* NaCdO (P4/nmm): HSE06 total magnetic moment per atom 0.00 Bohr magnetons per atom
* TiS2 (R-3m): r2SCAN+rVV10 total magnetic moment per atom 0.00 Bohr magnetons per atom
* Ac4(AsO3)3(AsO4) (P1): r²SCAN total magnetic moment per atom 0.00 Bohr magnetons per atom
* ThAuSi (P-6m2): r²SCAN total magnetic moment per atom 0.00 Bohr magnetons per atom
* Na6FeCl8 (Fm-3m): r2SCAN+U (remark: the magnetic order is undecided) total magnetic moment per atom 0.00 Bohr magnetons per atom
* Li2VH4 (Pbam): r²SCAN total magnetic moment per atom 0.00 Bohr magnetons per atom
* AgCoMn2Se4 (I-4): r²SCAN total magnetic moment per atom 0.75 Bohr magnetons per atom
* K2Cd2MnS4 (C2/c): r²SCAN total magnetic moment per atom 0.00 Bohr magnetons per atom
* BaPbHf2S6 (Pmn2_1): r2SCAN+rVV10 total magnetic moment per atom 0.00 Bohr magnetons per atom
* NaMgNdHg (F-43m), +2% uniaxial strain along [001]: GGA-PBEsol (remark: not the ground state) total magnetic moment per atom 1.03 Bohr magnetons per atom
* AcTaO4 (P21/c): r²SCAN total magnetic moment per atom 0.00 Bohr magnetons per atom
* Be (Im-3m): r²SCAN total magnetic moment per atom 0.00 Bohr magnetons per atom
* SrMoO3 (P2_1/m): r2SCAN+U+rVV10 total magnetic moment per atom 0.00 Bohr magnetons per atom
* VH2 (Fm-3m), fixed NbH2 cell: GGA-PBE total magnetic moment per atom 0.52 Bohr magnetons per atom
* K4Na4Ni3Ga4 (P-3m1): r2SCAN+rVV10 total magnetic moment per atom 0.00 Bohr magnetons per atom
* chalcopyrite CuGaSe2: HSE06 total magnetic moment per atom 0.00 Bohr magnetons per atom